Calculated properties

DFT-r2SCAN run on Zn₂YPr₂Ca (10-1) surface (space group P2₁/m) finished: work function = 2.93 eV